Si by HSE06 -> volume of the conventional unit cell (8 atoms) 161.0 Å³, volume per atom 20.13 Å³
InNbO₃ (P2₁/c) by r²SCAN -> volume of the conventional unit cell (Z = 4) 290.6 Å³
YV₂O₆ (P-31m) by PBEsol -> volume of the conventional unit cell 102.3 Å³, number of atoms in the cell 9, volume per atom 11.37 Å³
Ba₆AgS₅ (P-3m1) by PBEsol -> volume of the conventional unit cell 391.1 Å³, number of atoms in the cell 12
fcc In by SevenNet-l3i5 (machine-learned potential) -> volume of the conventional unit cell (4 atoms) 110.5 Å³
W2Ru2Cu3Ni (Pmmm) by MACE-MPA-0 (machine-learned potential) -> volume of the conventional unit cell (Z = 1) 106.1 Å³
Sc₄Ga₃Sn (Pmm2) by r²SCAN -> volume of the conventional unit cell (Z = 1) 167.3 Å³, volume per atom 20.91 Å³
ScAsS (P2₁/m) by r²SCAN -> volume of the conventional unit cell (Z = 2) 109.3 Å³, volume per atom 18.21 Å³